| crystal | space group | functional | result |
|---|---|---|---|
| amorphous As45Sb13Te42 | - | a learned potential | density 5.470 g/cm³; number density 31.939 atoms/nm³; mean coordination 2.797 |
| Tl3Ac2UTe6 | C2/m | r²SCAN+rVV10 shifted to the HSE06 gap | refractive index at 589 nm (at 21° from a) 2.92; refractive index at 589 nm (at 23° from b) 2.99; refractive index at 589 nm (at 15° from c) 2.99 |